DFT results

Compound & Space group & System & Functional & Result \\
\hline
CsNaS & P42/mmc & - & PET-OMAD-S (machine-learned potential) & lowest optical phonon at the zone centre (negative if imaginary) -98.92 cm⁻¹ \\
Sc2InSe & R3m, #160 & - & PBEsol & lowest optical phonon at the zone centre (negative if imaginary) 81.91 cm⁻¹; resistivity from phonons at 300 K (in the basal plane) 46.23 μΩ cm; resistivity from phonons at 300 K (along c) 55.15 μΩ cm; electron-phonon coupling constant λ 0.439; electrons' mean free path at 300 K 4.867 nm \\
Zr4GaC2S & P-6m2, #187 & - & PBEsol & lowest optical phonon at the zone centre (negative if imaginary) 89.78 cm⁻¹; resistivity from phonons at 300 K (along c) 41.17 μΩ cm; electron-phonon coupling constant λ 0.256; electrons' mean free path at 300 K 9.961 nm \\
NiPtAg2O4 & P2/m & -3% uniaxial strain along [010] & PBEsol & lowest optical phonon at the zone centre (negative if imaginary) 10.97 cm⁻¹ \\